DFT results

Al1 Hf2 Pd2 Sb1 (I-42d), Se at the Sb position, at the defect's most favorable μ limit by r²SCAN with HSE06 band edges → formation energy (EF = Eg/2) 1.77 eV
Co2 Mn1 Zn1 (Imm2) by DFT (r2SCAN) → imaginary part of the interband dielectric function at 0.5 eV 20, imaginary part of the interband dielectric function at 0.75 eV 25, imaginary part of the interband dielectric function at 1 eV 19, imaginary part of the interband dielectric function at 1.25 eV 18, imaginary part of the interband dielectric function at 1.5 eV 22, imaginary part of the interband dielectric function at 2 eV 15
Pr6OsO12 (R-3) by DFT (r2SCAN) → volume per atom 15.6 A^3/atom
C4 Pt1 Sc3 (Immm) by DFT (r2SCAN) → rigidity modulus 126 GPa, elastic modulus 311 GPa, Poisson's ratio 0.23, crystallographic density Dx 6.67 g cm⁻³, bulk modulus 190 GPa, universal anisotropy index A^U 0.12
CsBa(CO3)F (P-6m2) by DFT (r2SCAN) → E_hull 6 meV per atom, cohesive energy (E_coh) 5.40 eV/atom, crystallographic density Dx 4.18 g cm⁻³
Mn1 N2 Sc1 (P3m1) by DFT (r2SCAN) → volume per atom 11.6 A^3/atom
10H-SiC (P3m1), B at the Si position, 1b position, fractional coordinates 1/3, 2/3, 0.1 by hybrid DFT (HSE06) → (-/0) charge transition level above the VBM 0.40 eV, (-/0) charge transition level below the CBM 2.50 eV [experiment: SiC (4H, P63mc): defect level above the valence band = 330 meV (for B, acceptor, average level); SiC (phase not stated): defect level above the valence band = 350 meV (for B, acceptor, activation energy at low doping)]
Ag2 F8 Ta1 (C2/m) by r²SCAN+rVV10 → ΔEf -2.49 eV/atom